tetragonal Fe<sub>2</sub>CrCSn (P4/mmm, tetragonal) by r2SCAN+SOC (remark: another spin order may be lower) => magnetic moment 6.44 μB per formula unit
MoMnCo2 (Cmcm) by r²SCAN => magnetic moment 6.87 μB per formula unit